Simulation summary

With DFT (r2SCAN), we obtain for ZrCoPtZn (F-43m) (remark: metallic, and in good metals electrons carry most of the heat) a Pugh ratio (K/G) of 3.00, a longitudinal speed of sound of 4.65 km/s, a shear-wave speed c<sub>s</sub> of 2.23 km/s, an average speed of sound of 2.51 km/s, a Debye temperature T<sub>D</sub> of 300 K and a κ<sub>L</sub>,min of 0.82 W m-1 K-1.
With DFT (r2SCAN), we obtain for orthorhombic SrAl<sub>3</sub> (Pmmn, no. 59) a width of the hyperbolic frequency range of 0.00 eV and a mean ε2 over 800–2500 nm (interband only, no Drude term) of 35.
With DFT (LDA), we obtain for monoclinic AlB<sub>3</sub>N<sub>4</sub> (Cm, no. 8) an average electron effective mass of 0.70 m_e.
With DFT (r2SCAN), we obtain for monoclinic Zr<sub>6</sub>C<sub>5</sub>O (C2/m, no. 12) an elastic stiffness C11 of 450 GPa, an elastic stiffness C12 of 110 GPa, an elastic stiffness C13 of 117 GPa, an elastic stiffness C22 of 458 GPa, an elastic stiffness C23 of 118 GPa and an elastic stiffness C33 of 450 GPa.
With r²SCAN+D4, we obtain for Sb3Se2 (C2/m) an interlayer sliding barrier of 3.35 meV/Å².
Calculations on Cu2HfCl6 (C2/c) with r²SCAN+rVV10 yield a V<sub>zz</sub>(Cu) of -8.00 ×10²¹ V/m², an EFG asymmetry (Cu) of 0.42, an abs(C<sub>Q</sub>) for Cu of 42.6 MHz, a Cu NQR frequency ν<sub>NQR</sub> (highest line) of 21.9 MHz, a V<sub>zz</sub>(Hf) of -8.72 ×10²¹ V/m² and an EFG asymmetry (Hf) of 0.22.
Calculations on Fe2HfSn (Fm-3m) with DFT (r2SCAN) yield an elastic stiffness C11 of 206 GPa, an elastic stiffness C12 of 92.6 GPa and an elastic stiffness C44 of 93.0 GPa.
Calculations on rutile tellurium dioxide with hybrid DFT (HSE06) yield an E<sub>f</sub> of -0.56 eV per atom. Experimentally, TeO2 (P41212) has a formation enthalpy of -77.69 kcal/mol (298 K).